Computed values

Compound	Symmetry	Case	Method	Average lattice thermal conductivity at room temperature (r2SCAN+rVV10) [W/m·K]	Minimum over directions of the lattice thermal conductivity κ_l at room temperature from r2SCAN Boltzmann transport [W/m·K]	κ_L anisotropy (max/min) at room temperature from the r²SCAN phonon BTE	r2SCAN Boltzmann-equation mean phonon linewidth relative to frequency at room temperature [%]	Fractional contribution of intermode tunnelling to κ_ph at room temperature from the phonon Boltzmann equation in r2SCAN [%]
triclinic CsSbTe2Se2	P-1, triclinic	temperature: 300	Boltzmann equation in r2SCAN+rVV10	0.47	0.38	1.56	5.29	26.88
rhombohedral Tl2BaTe2	R-3m, rhombohedral	temperature: 300	Boltzmann equation in r2SCAN+rVV10	0.68	0.67	1.05	5.40	16.00
triclinic Na3V5O14	P-1, triclinic	temperature: 300	Boltzmann equation in r2SCAN+rVV10	1.03	0.92	1.21	5.02	38.72
tetragonal CuZn2GaS4	I-4, tetragonal	temperature: 300	Boltzmann equation in r2SCAN+rVV10	17.5	17.22	1.03	1.72	0.85